First-principles data

Li5TiN3 (Imm2); r2SCANh; magnetic moment: 0.00 μB/formula unit
AlSiSe (R-3m); r2SCAN+rVV10; magnetic moment: 0.00 μB/formula unit
Bi2Sn2Se5 (C2/m); r2SCAN+rVV10; magnetic moment: 0.00 μB/formula unit
Al1 Co2 Ge1 (No. 225); HSE06 hybrid DFT; magnetic moment: 1.62 μB/formula unit